crystal, symmetry, system, theory, remark, result
hexagonal barium gold antimonide (BaAuSb), P6_3/mmc, -, HSE06, -, net magnetic moment 0.0 μB/atom
HfAl3B8, P6/mmm, -, PBEsol, -, transverse speed of sound in a polycrystal 4.718 km/s; elastic Debye temperature 756.2 K
monoclinic Bi3O2SCl3, Pm, -, r2SCAN+rVV10, -, volume 21 Å³/atom
cubic intermetallic ThMo2, Fd-3m, -, r2SCAN, -, theoretical band gap 0.0 eV
cubic magnesium silicide (Mg2Si), Fm-3m, under uniaxial strain of +3% in the [001] direction, r2SCAN+rVV10, -, "energy relative to the unstrained cell 6.972 meV/atom; uniaxial stress, positive in tension 3.527 GPa"
rutile GeO2, P42/mnm, (100) surface, "HSE06, with the vacuum from r2SCAN+rVV10", -, surface ionisation energy by HSE06 9.57 eV; surface electron affinity by HSE06 5.75 eV
tetragonal intermetallic Sc2Ni2Sn (100) surface, P4/mbm, film thickness 3.5 Å, r2SCAN, doubtful: it includes the strain energy of another functional's geometry, surface energy 1.6 J/m2
rhombohedral intermetallic PdCu4Ga2, R-3m, -, PBEsol, -, formation energy -0.2 eV/atom